Computed values

According to HSE06, La<sub>3</sub>Ga<sub>3</sub>Al<sub>2</sub>SnO<sub>14</sub> [P321] has a calculated min. direct gap of 5.65 eV, a calculated electronic band gap E<sub>g</sub> with SOC included of 5.51 eV and a calculated smallest direct gap including spin–orbit coupling (SOC) of 5.65 eV.
At the HSE12s level, Ti4Mo4C3N5 [P3m1] shows a density of states N(E) averaged over approximately E<sub>F</sub> ± 0.4 eV of 0.373 states/eV per atom.
At the r2SCAN level, Mg4Pd2Ag3 [P-3m1] shows a Pd 4d PDOS per atom integrated over occupied states of 9.7, an E<sub>F</sub>-referenced center of mass of the occupied Pd 4d partial DOS of -2.96 eV, an Ag 4d PDOS per atom integrated over occupied states of 9.9 and an E<sub>F</sub>-referenced center of mass of the occupied Ag 4d partial DOS of -5.29 eV.
According to SevenNet-0+D3(BJ) (machine-learned potential), Zn6Se2Te3S [P1] has a bulk modulus B<sub>0</sub> of 59 GPa.
At the HSE06 level, the random-alloy phase of La<sub>0.75</sub>Y<sub>0.25</sub>VO<sub>4</sub> [I4<sub>1</sub>/amd] shows a calculated electronic band gap E<sub>g</sub> with SOC included of 4.54 eV and a calculated band gap bowing parameter of 0.19 eV.
According to r2SCAN, interstitial Cu at the Si<sub>0.5</sub>Ge<sub>0.5</sub>/Si(111) interface (1.95×10¹⁴ per cm²) (remark: another sort of site lies lower; the alloy is an ordered stand-in) has an energy of segregation from the silicon interior to the interface of 0.00 eV, a segregation energy E<sub>seg</sub> from the Si<sub>0.5</sub>Ge<sub>0.5</sub> interior of -0.25 eV and a dopant energy difference (Si<sub>0.5</sub>Ge<sub>0.5</sub> interior minus Si interior) of 0.25 eV.
At the r2SCAN level, tetragonal NH<sub>6</sub>PO<sub>4</sub> shows a n (E ⊥ c) of 1.546 and a n<sub>c</sub> of 1.475. Experiment gives NH6PO4 (I-42d) a refractive index of 1.52 (ADP, single crystal, at 630 nm, in the basal plane) and a refractive index of 1.4773 (at 633 nm, along c).
At the r²SCAN+D3(BJ) level, C<sub>2</sub>F<sub>6</sub>S [P2<sub>1</sub>/m] (at 2 GPa) (remark: without LO-TO splitting) shows a highest optical phonon frequency at Γ of 1847 cm⁻¹.